Computed values

Crystal  Theory  Remark  Result
orthorhombic ScSi(010)/tetragonal ZnSnAs2(110) stack  r2SCAN+rVV10  this method failed a lab check: work of separation  work per unit area to separate the interface into two free surfaces 1.42 J/m²
cubic Fe3O4(111)/hexagonal WB2(0001) stack  r2SCAN+rVV10  -  work per unit area to separate the interface into two free surfaces 3.65 J/m²; minimum interfacial distance 2.03 angstrom; work function difference (film minus the substrate) 0.718 eV
tetragonal Mo5Si3(101)/hexagonal C(0001) stack  r2SCAN+rVV10  -  work per unit area to separate the interface into two free surfaces 0.82 J/m²; minimum interfacial distance 2.28 angstrom; work function difference (film minus the substrate) -0.02 eV
Fd-3m PrPt2(110) on P4/mmm TaRu(101)  r2SCAN+rVV10  -  work per unit area to separate the interface into two free surfaces 3.72 J/m²; minimum interfacial distance 2.47 angstrom; work function difference (film minus the substrate) -1.29 eV
rhombohedral GeSb2Te4(0001)/tetragonal TlInTe2(100) stack  r2SCAN+rVV10  -  work per unit area to separate the interface into two free surfaces 0.231 J/m²; minimum interfacial distance 3.71 angstrom; interface dipole 0.00736 eV
tetragonal Bi2O2Se(112)/tetragonal SrWO4(101) stack  r2SCAN+rVV10  -  work per unit area to separate the interface into two free surfaces 0.790 J/m²; minimum interfacial distance 2.45 angstrom; interface dipole 1.11 eV
rhombohedral Bi(0001)/cubic BaF2(111) stack  r2SCAN+rVV10  this method failed a lab check: work of separation  work per unit area to separate the interface into two free surfaces 0.318 J/m²
cubic YH2(111)/rhombohedral La4Ti3O12(0001) stack  r2SCAN+rVV10  this method failed a lab check: work of separation  work per unit area to separate the interface into two free surfaces 0.790 J/m²
pyrite-type PdAs2(110)/fcc Ni(110) stack  r2SCAN+rVV10  -  work per unit area to separate the interface into two free surfaces 3.31 J/m²; minimum interfacial distance 2.27 angstrom; work function difference (film minus the substrate) 0.50 eV
P-31m Ta2N(11-2-1) on Fd-3m ZrMo2(111), fit 3  r2SCAN+rVV10  -  work per unit area to separate the interface into two free surfaces 4.82 J/m²; minimum interfacial distance 2.18 angstrom; work function difference (film minus the substrate) -0.373 eV
Pnma SrNbO3(010) on P63/mmc Ru(0001)  r2SCAN+rVV10  -  work per unit area to separate the interface into two free surfaces 2.95 J/m²; minimum interfacial distance 2.28 angstrom; work function difference (film minus the substrate) -3.12 eV
F-43m CdSe(110) on Fm-3m MgO(100)  r2SCAN+rVV10  -  work per unit area to separate the interface into two free surfaces 0.35 J/m²; minimum interfacial distance 2.42 angstrom; interface dipole 0.95 eV
In(101) on ZrSiO4(100) (zircon structure)  r2SCAN+rVV10  this method failed a lab check: a work of adhesion's change between two substrates  reversible work per unit area to separate the interface into two free surfaces 0.56 J/m²; work of adhesion (capped at twice the metal surface energy) 0.56 J/m²; contact angle (CA) 85 deg
hexagonal C(0001)/L12 HfIr3(111) stack  r2SCAN+rVV10  -  work per unit area to separate the interface into two free surfaces 0.599 J/m²; minimum interfacial distance 2.24 angstrom; work function difference (film minus the substrate) -0.824 eV
orthorhombic SrZrO3(010)/cubic PbS(100) stack  r2SCAN+rVV10  -  work per unit area to separate the interface into two free surfaces 1.30 J/m²; minimum interfacial distance 2.68 angstrom; interface dipole -0.652 eV
cubic Mg3NF3(100)/orthorhombic LiC(011) stack  r2SCAN+rVV10  -  work per unit area to separate the interface into two free surfaces 0.757 J/m²; minimum interfacial distance 1.89 angstrom; interface dipole -0.0147 eV